Crystal  Space group  System  Theory  Remark  Result
orthorhombic Li2SiSSe2  Imm2  on the lattice of Li2GeSSe2  DFT-HSE06  -  computed band gap E_g 1.35 eV
monoclinic Fr2Mg2Te3  C2/m  -  r2SCAN+rVV10  -  per-atom electron population of the occupied Te(5s) states 1.9; occupied Te 5s band center relative to the valence band maximum -10.31 eV; per-atom electron population of the occupied Te(5p) states 5.3; occupied Te 5p band center relative to the valence band maximum -1.68 eV
NaErS2  R-3m  holes  r2SCAN + SOC  -  Seebeck coefficient (1e+18 cm⁻³ doping, 300 K) 512 μV K⁻¹; Seebeck coefficient (1e+19 cm⁻³ doping, 300 K) 320 μV K⁻¹; Seebeck coefficient (1e+20 cm⁻³ doping, 300 K) 166 μV K⁻¹; Seebeck coefficient (1e+21 cm⁻³ doping, 300 K) 86 μV K⁻¹
HgZn3S3Te  R3m  +1.6% uniaxial strain along [1-100]  DFT-r2SCAN  -  frequency of the lowest Γ-point optical mode (negative values denote imaginary frequencies) 10.75 1/cm
hexagonal ZrNiIn  P-62m  -  DFT-r2SCAN  -  D_calc 8.30 g cm⁻³; formation energy ΔE_cp relative to the most competing phases 12 meV/atom; cohesive energy E_c 4.72 eV per atom; total density of states (TDOS) at E_F 0.32 per eV per atom
glassy Zr2Al2O7  -  interstitial nitrogen (N_i), mean over sites, Fermi level at the valence band's top, against N2 molecules  DFT-r2SCAN  the same calculation in HSE06 failed its lab check; a learned potential made the glass  ΔH_f of the defect, charge state +1 2.08 eV; ΔH_f of the defect, charge state 0 3.52 eV; ΔH_f of the defect, charge state -1 5.20 eV; ΔH_f of the defect, charge state -2 7.73 eV; ΔH_f of the defect, charge state -3 9.74 eV
RhSi/Si(111) Schottky contact, with segregated Er  -  -  DFT-r2SCAN  -  interfacial energy σ 0.49 J m-2
rhombohedral NiPdF6  R-3  at 600 K  r2SCAN+U  -  κ_L along a 5.2 W/mK; κ_L along b 5.2 W/mK; κ_L,c 7.3 W/mK
Ca2ZnO3  Cc  -  DFT-PBEsol  -  frequency of the lowest Γ-point optical mode (negative values denote imaginary frequencies) 74.37 1/cm; average high-frequency dielectric constant 3.697; n_∞ (orientational average) 1.923
orthorhombic La3NiGa10  Pmmm  -  DFT-r2SCAN  -  per-atom electron population of the occupied Ga(4s) states 1.0; mean energy of the filled gallium 4s states measured from the Fermi level -6.82 eV; per-atom electron population of the occupied Ga(4p) states 2.1; mean energy of the filled gallium 4p states measured from the Fermi level -3.10 eV
orthorhombic Sn3GeO8  Immm  interstitial gold (Au_i)  the study of a defect (r2SCAN, against HSE06's band edges)  -  formation energy of the defect with the Fermi level at mid-gap, under growth conditions that favour it 4.30 eV; midgap interstitial formation energy E_form relative to the elemental phase 4.30 eV
cubic AgMnO3  Im-3  -  r2SCAN+U  -  per-atom electron population of the occupied Ag(4d) states 9.3; mean energy of the filled silver 4d states measured from the Fermi level -3.76 eV; per-atom electron population of the occupied Mn(3d) states 4.8; mean energy of the filled manganese 3d states measured from the Fermi level -4.49 eV; per-atom electron population of the occupied O(2p) states 5.0; mean energy of the filled oxygen 2p states measured from the Fermi level -3.83 eV